r2SCAN meta-GGA run on RuNi3Ti4 (No. 123) finished: net moment = 0.00 μB/formula unit
r2SCAN+U run on TcVBr4Cl2 (No. 5) finished: total spin moment = 0.00 μB per formula unit
r2SCAN meta-GGA run on Mn4Rb3F12 (No. 47) (remark: the magnetic order is undecided) finished: total magnetic moment = 19.0 μB per formula unit
r2SCAN meta-GGA run on CoGeS (No. 14) finished: net magnetic moment = 0.00 μB/formula unit
r2SCAN meta-GGA run on Ru3W (No. 194) finished: magnetic moment per formula unit = 0.00 μB
r2SCAN meta-GGA run on Li2CeThSe4 (P2/m) finished: magnetic moment = 0.00 μB per formula unit
rMS-RPBEl run on PtFe3Si4 (No. 146) (remark: another spin order may be lower) finished: total spin moment = 2.03 μB/formula unit
r2SCAN meta-GGA run on HfMnN2 (No. 141) finished: total magnetic moment = 4.47 μB per formula unit
r2SCAN meta-GGA run on Sc3BC3 (No. 63) finished: total spin moment per formula unit = 0.00 μB
r2SCAN meta-GGA run on BeRe4CaB3 (No. 3) finished: magnetic moment = 0.00 μB/formula unit
r2SCAN meta-GGA run on AlMn3LaN4 (No. 123) finished: net magnetic moment = 0.00 μB/formula unit
r2SCAN meta-GGA run on Pd72LiSi23 (No. 1) finished: magnetic moment = 0.00 μB per formula unit
r2SCAN+rVV10 run on W2SiS6 (No. 3) finished: total magnetic moment per formula unit = 0.00 μB
DFT (PBEsol) run on Ru2SrBaO6 (No. 123) finished: net moment = 0.00 μB/formula unit
r2SCAN meta-GGA run on RuNb4Ta4 (No. 139) finished: total magnetic moment = 0.00 μB per formula unit
optB86b-vdW run on Co2FeLa (No. 166) (remark: other calculations of this phase find no net moment) finished: net moment per formula unit = 3.69 μB